BEEF-vdW run on MgZnZr6O2 [Fm-3m] (remark: doubtful: the cell and its end members may not have kept one structure) finished: energy of mixing from MgZr3O and ZnZr3O in the Pm-3m structure = 5.812 meV/atom